Cs3CrF6 (space group C2/m) by r2SCAN+U => μ_Cr 2.42 Bohr magnetons
Ca3Ni2Zn2As4 (space group P-3m1, trigonal) by r²SCAN => μ_Ni 0.21 Bohr magnetons
Ba2NiFe10Sn2O22 (space group P-3m1) by r2SCAN+U => μ_Ni 1.64 Bohr magnetons
double perovskite Sr2YIrO6 (space group Fm-3m, cubic) by r²SCAN => μ_Ir 0.86 Bohr magnetons, μ_O 0.12 Bohr magnetons